monoclinic CrWMo2Ta2N6 (No. 8) / PBEsol / unit-cell volume (Z = 2): 235.9 Å³
orthorhombic Cd2PbO4 (No. 74) / HSE06 / unit-cell volume: 412.7 Å³ / number of atoms in the cell: 28
triclinic In16AgGe16Te47 (No. 1) / r2SCAN+rVV10 / unit-cell volume: 2529 Å³ / number of atoms in the cell: 80
WC-type ZrTe / PBE / unit-cell volume: 48.24 Å³ / number of formula units Z: 1
monoclinic InMgAgTe3 (No. 8) / r2SCAN+rVV10 / unit-cell volume (Z = 2): 401.6 Å³
monoclinic CuTbS2 (No. 14) / r²SCAN / unit-cell volume (16 atoms): 298.4 Å³
double perovskite TaAlSr2O6 / HSE06 / unit-cell volume: 471.7 Å³ / number of formula units Z: 4 / volume per atom: 11.79 Å³
AgVSe2 (Pbcm) / r²SCAN / unit-cell volume (Z = 4): 339.0 Å³ / volume per atom: 21.19 Å³
Rb2MgZnF6 (P4/mmm) / PET-MAD-S 1.6+D3(BJ) (machine-learned potential) / unit-cell volume: 134.2 Å³ / number of formula units Z: 1
tetragonal Zn3Zr2Hf (No. 123) / r²SCAN / unit-cell volume (6 atoms): 108.6 Å³
Mn5Fe (P-6m2) / PET-OMat-S (machine-learned potential) / unit-cell volume: 64.98 Å³ / number of formula units Z: 1 / volume per atom: 10.83 Å³
hexagonal BiAlMnSc2 (No. 187) / r2SCAN+rVV10 / unit-cell volume: 111.4 Å³ / number of atoms in the cell: 5 / volume per atom: 22.28 Å³
rhombohedral In4HgP4Se (No. 160) / r²SCAN / unit-cell volume (hexagonal axes): 791.8 Å³ / number of atoms in the cell: 30
rhombohedral PdMg16La2 (No. 160) / r²SCAN / unit-cell volume (hexagonal axes): 1362 Å³ / number of atoms in the cell: 57
trigonal Ni2IrSb6 (No. 162) / PBEsol / unit-cell volume (Z = 1): 190.7 Å³
tetragonal InSI (No. 88) / HSE06 / unit-cell volume: 3916 Å³ / number of formula units Z: 32 / volume per atom: 40.79 Å³